Calculated properties

With PET-OMat-S (machine-learned potential), we obtain for Li3Fe3PdO8 (space group R-3m) a cell volume (hexagonal axes, 45 atoms) of 459.8 Å³.
Calculations on Ca2LaIr (space group Pnma) with vdW-DF-cx yield a volume of the conventional unit cell of 460.8 Å³ and a number of atoms in the cell of 16.
Calculations on TiMo8 (space group C2/m) with EAM (force field) yield a volume of the unit cell of 284.5 Å³ and a number of atoms in the cell of 18.
Calculations on Fr3HI2 (space group P-3m1) with r²SCAN+rVV10 yield a volume of the unit cell of 299.8 Å³ and a number of atoms in the cell of 6.
With PET-OMat-S (machine-learned potential), we obtain for Pb2Zn3S2Te3 (space group R3m, No. 160) a volume of the conventional unit cell (hexagonal axes) of 950.8 Å³ and a number of atoms in the cell of 30.
Calculations on YOCl (space group R-3m) with r²SCAN+rVV10 yield a unit cell volume (hexagonal axes, Z = 6) of 345.8 Å³.
With PBEsol, we obtain for Sc4PdNi3 (space group R-3m, No. 166) a volume of the unit cell (hexagonal axes) of 379.9 Å³ and a number of atoms in the cell of 24.
With optB88-vdW, we obtain for HfZr4N5 (space group R-3m, No. 166) a volume of the conventional unit cell (hexagonal axes) of 363.2 Å³ and a number of formula units Z of 3.